DFT results

1. In4N2PSb (P3m1): HSE06 volume of the unit cell (Z = 1) 175.2 Å³
2. Al3BAs4 (No. 160): PBEsol unit cell volume (hexagonal axes, Z = 3) 494.8 Å³
3. CaNi4Zn (P-6m2): r2SCAN volume of the unit cell 83.28 Å³, number of formula units Z 1
4. CaI2 (P42/mnm): PET-MAD-S 1.6 (machine-learned potential) cell volume 255.8 Å³, number of formula units Z 2, volume per atom 42.63 Å³
5. GaMg2LiSe4 (No. 31): r²SCAN+rVV10 cell volume (16 atoms) 394.4 Å³, volume per atom 24.65 Å³
6. SbGaS3 (No. 161): PET-OMat-S (machine-learned potential) unit cell volume (hexagonal axes) 688.4 Å³, number of formula units Z 6
7. AlMn3Sc2 (No. 5): r2SCAN cell volume V (Z = 2) 212.0 Å³
8. α-magnesium dihydride (No. 136): PBE cell volume V 61.44 Å³, number of formula units Z 2
9. TaCo2Si2 (No. 139): AM05 unit cell volume 123.4 Å³, number of atoms in the cell 10
10. ReW3La3BaN12 (No. 146): r2SCAN cell volume V (hexagonal axes, Z = 3) 794.4 Å³
11. YTe (P-6m2): PET-OMAD-S (machine-learned potential) volume of the unit cell (Z = 1) 56.57 Å³
12. Al4B4N4As3P (No. 187): PBE+D3(BJ) cell volume 235.1 Å³, number of formula units Z 1
13. NiAl (C2/m): PET-MAD-S 1.6 (machine-learned potential) unit cell volume (Z = 6) 146.2 Å³, volume per atom 12.18 Å³
14. Ag5Na7Sb4O16 (No. 3): SevenNet-0 (machine-learned potential) unit cell volume (Z = 1) 440.6 Å³
15. Ga10Os3Tm2 (No. 127): r2SCAN conventional cell volume 490.5 Å³, number of formula units Z 2
16. K3LaPu2Se6 (C2/m): r²SCAN+rVV10 unit cell volume (Z = 2) 735.1 Å³